First-principles data

We ran PBEsol0 on ordered Cd₀.₇₅Hg₀.₂₅S (space group P4̄m2) and found that its calculated bandgap energy is 2.04 eV.
We ran rev-vdW-DF2 on Ti₃Sb (space group P6₃/mmc) and found that its average DOS within approximately ±0.2 eV of the Fermi level is 1.425 states/eV per atom.
When MnBr₂·2H₂O (space group C2/m) is calculated with r2SCAN+U+rVV10, the E_f is -1.16 eV atom⁻¹.
When ReCu₃Ba₄O₁₂ (space group P3m1) is calculated with DFT-r2SCAN, the atomic volume is 13.4 Å³/atom.
We ran r2SCAN+U+rVV10 on Ti₃ScO₆ (space group I2₁3) and found that its D_calc is 4.23 g/cc and its E_compound − E_competing phases is 18 meV atom⁻¹.
When NaNbTeS (space group P63mc) is calculated with DFT-r2SCAN, the calculated Eg^dir is 1.21 eV.
When chalcopyrite LiInS2 (space group I-42d) is calculated with DFT-r2SCAN, the D_calc is 3.37 g/cc and the E_compound − E_competing phases is -63 meV atom⁻¹. When LiInS2 (orthorhombic, Pna21) is measured, the density is 3.54 g/cm³.
We ran DFT-r2SCAN on Sc₂YSbTe₂ (space group P6₃/mmc) and found that its E_f is -1.34 eV atom⁻¹.
When S₄Cl₆O₇ (space group C2) is calculated with r2SCAN+D4, the D_calc is 2.08 g/cc and the E_compound − E_competing phases is 83 meV atom⁻¹.
We ran DFT-PBE on Fe₄Ba₃O₈Br₂ (space group R3̄) and found that its D_calc is 4.53 g/cc, its E_compound − E_competing phases is -3 meV atom⁻¹ and its E_coh is 5.05 eV atom⁻¹.
We ran RPBE on the CuIr₂ (101) surface (space group I4/mcm) (slab thickness = 8.8 Å) and found that its calculated bandgap energy is 0.00 eV.
When RbO₂ (space group I4/mmm) is calculated with DFT-r2SCAN, the in-plane ρ0 × λ (⊥ c) is 22.80 10⁻¹⁶ Ω m² and the ρλ figure of merit for c-axis transport is 7.447 10⁻¹⁶ Ω m².